DFT results

Task: estimate the SevenNet-0 (machine-learned potential) result for RbAgF3 in I4/mcm, No. 140 (remark: doubtful).
Answer: unit cell volume 347.9 Å³ and number of atoms in the cell 20

Task: estimate the vdW-DF-cx result for Fe2BP3O12 in P6_3/m, No. 176.
Answer: unit cell volume (Z = 2) 414.7 Å³ and volume per atom 11.52 Å³

Task: estimate the GGA-PBEsol result for BaCaSn in Pnma, No. 62.
Answer: unit-cell volume (12 atoms) 438.9 Å³

Q: What does r²SCAN give for Mo2Rh in Fd-3m?
A: The unit cell volume (24 atoms) is 374.3 Å³.

Q: What does GAM give for BeHg3Se2Te2 in Cmm2, No. 35?
A: The unit cell volume (16 atoms) is 508.3 Å³ and the volume per atom is 31.77 Å³.

Task: estimate the r2SCAN+U result for FePtOsO6 in P312, No. 149.
Answer: unit cell volume (9 atoms) 96.84 Å³ and volume per atom 10.76 Å³

Q: What does PET-OMat-S (machine-learned potential) give for Au4In7Bi in Amm2, No. 38?
A: The cell volume V (Z = 2) is 615.9 Å³.

Q: What does GGA-PBEsol give for MgMnCu2N in P4/mmm, No. 123 (remark: not the ground state)?
A: The volume of the conventional unit cell is 59.57 Å³, the number of atoms in the cell is 5 and the volume per atom is 11.91 Å³.

Q: What does r²SCAN give for Mg5Al7O16 in P2/m?
A: The cell volume (28 atoms) is 269.4 Å³.

Q: What does GGA-PBEsol give for Rb3Sb2Cl9 in P321, No. 150 (remark: doubtful)?
A: The volume of the unit cell (14 atoms) is 447.3 Å³.

Q: What does r²SCAN give for cubic double perovskite barium magnesium tungstate?
A: The cell volume is 534.3 Å³, the number of atoms in the cell is 40 and the volume per atom is 13.36 Å³.

Task: estimate the r²SCAN result for Ca2LaGa4 in Immm, No. 71.
Answer: volume of the conventional unit cell (Z = 2) 354.9 Å³

Task: estimate the MACE-MPA-0 (machine-learned potential) result for Pb2TeSe in P4/mmm, No. 123.
Answer: unit cell volume 132.1 Å³ and number of formula units Z 1

Q: What does GGA-PBE give for BaSrHf2O6 in P4/mmm, No. 123?
A: The unit cell volume (10 atoms) is 145.0 Å³.

Task: estimate the MEAM (force field) result for TiPd2 in I4/mmm.
Answer: unit cell volume (Z = 2) 90.68 Å³

Q: What does r²SCAN give for In3Se4 in C2/m, No. 12?
A: The volume of the unit cell (14 atoms) is 369.1 Å³ and the volume per atom is 26.36 Å³.

Q: What does SevenNet-l3i5 (machine-learned potential) give for ZrSi3O8 in C2/m, No. 12?
A: The unit-cell volume is 220.9 Å³, the number of formula units Z is 2 and the volume per atom is 9.206 Å³.

Task: estimate the GGA-PBEsol result for Er2CF2 in P-3m1, No. 164.
Answer: unit cell volume (Z = 1) 71.47 Å³

Q: What does r²SCAN give for ScIrAl in P-62m, No. 189?
A: The unit cell volume is 153.7 Å³, the number of formula units Z is 3 and the volume per atom is 17.08 Å³.

Task: estimate the r²SCAN result for LaMg2Pd in Cmcm.
Answer: unit cell volume 380.6 Å³ and number of atoms in the cell 16

Q: What does SevenNet-0 (machine-learned potential) give for Sc2Te2Se in I-4m2?
A: The unit cell volume is 303.9 Å³ and the number of atoms in the cell is 10.

Q: What does BEEF-vdW give for GaBiS2 in P2/c, No. 13?
A: The conventional cell volume (Z = 2) is 188.2 Å³ and the volume per atom is 23.53 Å³.

Task: estimate the r2SCAN+rVV10 result for La4Pd3Te in P6_3/mmc, No. 194.
Answer: volume of the unit cell 464.3 Å³ and number of atoms in the cell 16

Q: What does GGA-PBEsol give for NiPS3 in C2/m?
A: The cell volume is 363.4 Å³ and the number of atoms in the cell is 20.